Computed values

- Zr3Fe2Cu (space group No. 123): LDA volume of the unit cell (6 atoms) 91.77 Å³, volume per atom 15.30 Å³
- PdAu (space group No. 51): EAM (force field) volume of the unit cell (Z = 2) 63.55 Å³
- HgHI (space group P1): HSE06+D3(BJ) volume of the unit cell (6 atoms) 170.0 Å³, volume per atom 28.33 Å³
- Li4SrSb2 (space group R-3m): HSE06 volume of the unit cell (hexagonal axes, 21 atoms) 483.4 Å³
- Pu3IBr7 (space group No. 8): r2SCAN+rVV10 volume of the unit cell 836.7 Å³, number of atoms in the cell 22
- strontium oxyapatite (Sr10O(PO4)6): r2SCAN volume of the unit cell (41 atoms) 603.1 Å³
- ZnTiF6 (space group No. 148): PET-MAD-S 1.6 (machine-learned potential) volume of the unit cell (hexagonal axes, Z = 3) 310.3 Å³
- Mg3Cu5 (space group No. 21): PET-MAD-S 1.6 (machine-learned potential) volume of the unit cell 224.0 Å³, number of formula units Z 2
- BaMnGe (space group No. 129): r2SCAN (remark: doubtful: this method may have relaxed the cell to another structure than the given one) volume of the unit cell (6 atoms) 192.6 Å³
- Ga5P2As2Sb (space group No. 160): r2SCANh volume of the unit cell (hexagonal axes) 681.9 Å³, number of formula units Z 3
- GaAl4Sb5 (space group No. 44): HSEsol volume of the unit cell 573.6 Å³, number of formula units Z 2
- Sr7NiPt2O12 (space group No. 155): PBE+U volume of the unit cell (hexagonal axes) 968.2 Å³, number of formula units Z 3
- Sb4(P2Se6)3 (space group No. 14): r2SCAN+rVV10 volume of the unit cell (Z = 2) 1500 Å³, volume per atom 26.79 Å³
- MnPt (space group No. 141): PBE volume of the unit cell 117.1 Å³, number of atoms in the cell 8, volume per atom 14.64 Å³
- Sb2TeSeS (space group R3m): r2SCAN+rVV10 volume of the unit cell (hexagonal axes) 419.8 Å³, number of formula units Z 3, volume per atom 27.99 Å³
- LaAgZn (space group No. 187): PET-MAD-S 1.6 (machine-learned potential) volume of the unit cell 70.58 Å³, number of formula units Z 1
- beta-GaS (space group P63/mmc): revTPSS (remark: it relaxed far from the starting structure) volume of the unit cell (8 atoms) 213.6 Å³, volume per atom 26.70 Å³
- rock-salt CdSe: r2SCAN+rVV10 volume of the unit cell 180.9 Å³, number of atoms in the cell 8
- rock-salt YP: r2SCAN volume of the unit cell (Z = 4) 183.4 Å³, volume per atom 22.92 Å³
- clausthalite (PbSe): r2SCAN+rVV10 volume of the unit cell 231.4 Å³, number of formula units Z 4
- Cu2GaAlSe4 (space group Aem2): PBEsol volume of the unit cell 693.6 Å³, number of atoms in the cell 32
- Be2GeSiAs4 (space group I-4): r2SCAN volume of the unit cell 310.2 Å³, number of formula units Z 2
- Ti2InC (space group P63/mmc): PBEsol volume of the unit cell 117.3 Å³, number of atoms in the cell 8
- cubic SrSnO3 (space group No. 221): AM05 volume of the unit cell (5 atoms) 67.53 Å³, volume per atom 13.51 Å³